With r2SCAN+U, we obtain for NiMoO4 (I41md) (remark: not an altermagnet) a spin polarisation of the current along its most favourable direction of 0.00 %, a maximal altermagnetic spin-splitting energy of 0.00 eV and a mean altermagnetic spin-splitting energy ⟨ΔE⟩ of 0.000 eV. Calculations on chromous orthosilicate (Fddd) with r2SCAN+U yield a spin polarisation of the current along its most favourable direction of 0.00 %, a maximal altermagnetic spin-splitting energy of 0.00 eV, a mean altermagnetic spin-splitting energy ⟨ΔE⟩ of 0.000 eV and an altermagnetic (AM) stabilisation energy ΔE = min(E$_{non}$-AM) − min(E$_{AM}$) of -2.4 meV per magnetic atom.